First-principles data

Crystal & Space group & Case & Theory & Remark & Result \\
\hline
BaCa2MgSi2O8 & P-3 & at 300 K & r2SCAN & - & phonon thermal conductivity (κph) 3.4 W m-1 K-1; phonon thermal conductivity of the isotopically pure crystal 3.4 W m-1 K-1; lattice thermal conductivity κL for 100 nm grains 2.7 W m-1 K-1; lattice thermal diffusivity αL 1.4 mm²/s; constant-volume heat capacity 2.42 MJ/(m³ K); heat-capacity-weighted anharmonic linewidth-to-frequency ratio in percent 2.2 \\
BaGe3O4 & P-62c, #190 & - & r2SCAN & - & maximum directional lattice thermal conductivity at room temperature from the Boltzmann transport equation with r2SCAN 12.98 W m-1 K-1 \\
GdInCl6 & C2 & - & r²SCAN+rVV10 & - & magnitude of CQ(In) 14.3 MHz; maximum indium nuclear quadrupole resonance (NQR) frequency 2.35 MHz \\
YPt3Ga2 & P6_3/mmc, #194 & - & r2SCAN & - & optical reflectivity R at 450 nm 38 %; optical reflectivity R at 550 nm 40 %; optical reflectivity R at 633 nm 51 %; optical reflectivity R at 650 nm 55 % \\
VMoCr2 & P4/mmm, #123 & - & r2SCAN & - & magnetic polarization J 0.14 T; P(EF) -39 % \\
Ag4LiI5 & R-3m & - & PBEsol & - & minimum optical phonon frequency ω_min at the Γ point (imaginary modes negative) 24.64 cm-1 \\
GaAlBN3 & Cc, #9 & neutral Al antisite on the N site (site 1 of 3), 36-atom cell, chemical potentials of the pure elements & HSE06 & - & defect formation energy 9.2 eV \\
Ir3AgCu4 & Cm, #8 & - & SevenNet-0 (machine-learned potential) & - & minimum optical phonon frequency ω_min at the Γ point (imaginary modes negative) 42.22 cm-1 \\
Ni & Fm-3m & - & r2SCAN & - & electronic density of states at the Fermi level N(EF) 1.18 per eV per atom \\
wurtz-kesterite Ag2ZnSiS4 & - & P atom occupying a Si lattice site & r²SCAN with HSE06 band edges & further charges may be stable & free-to-bound emission linewidth at room temperature (hole capture in charge state -1) 0.44 eV \\
Ge4SnC3 & P3m1, #156 & - & MACE-MPA-0 (machine-learned potential) & - & minimum optical phonon frequency ω_min at the Γ point (imaginary modes negative) 45.81 cm-1 \\
amorphous Si0.74Ta0.26O2.13 & - & - & HSE06 & a learned potential made the glass & calculated E_gap (incl. tail states) 5.399 eV \\
fcc Th & - & - & PBEsol+SOC & - & energy below which phonons contribute half of the electrical resistivity at 77 K 9.1 meV \\
Li2HfI6 & R-3, #148 & - & r²SCAN+rVV10 & - & exfoliation energy 12.7 meV/Å^2; exfoliation energy 63 meV/atom; ionisation energy of the monolayer 6.57 eV \\
NbTeSe2 & P2/m, #10 & - & HSE06 & - & calculated energy gap 0.0 eV \\
baddeleyite (ZrO2) & - & interstitial Zn atom, optimal growth conditions for forming the defect & r²SCAN with HSE06 band edges & further charges may be stable & charge-state +2 formation energy (EF at the VB maximum) -3.74 eV; charge-state +1 formation energy (EF at the VB maximum) 0.65 eV; charge-state 0 formation energy (EF at the VB maximum) 4.44 eV \\